Q: What does mBEEF give for a neutral Pd_Fe center (next to 2 Fe, 4 Ni, 4 Pd and 2 Pt) in monoclinic Fe3PtPd2Ni2 in Cm, no. 8 (32-atom cell, chemical potentials of the pure elements) (remark: doubtful: it includes the strain energy of another functional's geometry)?
A: The formation energy is 0.44 eV.

Task: estimate the r2SCAN+rVV10 result for monoclinic InSbS in Cm, no. 8 (temperature: 600 K).
Answer: phononic part of the thermal conductivity 1.9 W/(m·K), isotope-pure lattice thermal conductivity (LTC) 1.9 W/(m·K), lattice thermal conductivity including grain-boundary scattering (100 nm grains) 1.3 W/(m·K), phonon thermal diffusivity D_ph 1.3 mm²/s, constant-volume volumetric heat capacity ρc_v 1.47 MJ/(m³ K) and C_v-weighted anharmonic phonon linewidth as % of frequency 4.5

Q: What does r²SCAN give for hexagonal Ba5ZnAl5 in P-6m2, no. 187?
A: The shear modulus is 17.6 GPa, the E is 43.3 GPa, the Poisson ratio is 0.23, the crystallographic density D_x is 4.10 g/cc, the bulk modulus −V(∂P/∂V) is 27.1 GPa and the elastic anisotropy index Aᵁ is 0.18.

Q: What does r²SCAN give for cubic HfCu4Ag in F-43m, no. 216?
A: The Hf 5d partial density of states at the Fermi level per eV per Hf atom is 1.05, the Cu 3d partial density of states at the Fermi level per eV per Cu atom is 0.15 and the Ag 4d partial density of states at the Fermi level per eV per Ag atom is 0.057.

Q: What does r²SCAN give for V4WS8 in P63/mmc?
A: The EFG tensor eigenvalue V_zz for W is -3.08 ×10²¹ V/m² and the η_Q(W) is 0.56.

Q: What does r²SCAN give for ScNbSb in I4/mmm?
A: The calculated band gap is 0.00 eV.

Q: What does TASK give for tetragonal Ga2BP3 in I-4m2, no. 119?
A: The calculated band gap is 1.18 eV.

Task: estimate the r2SCAN+rVV10 result for orthorhombic SrYAgTe3 in Cmcm, no. 63.
Answer: average QTAIM charge of Ag -0.03 e, average QTAIM charge of Sr 1.50 e, average QTAIM charge of Y 1.87 e and average QTAIM charge of Te -1.11 e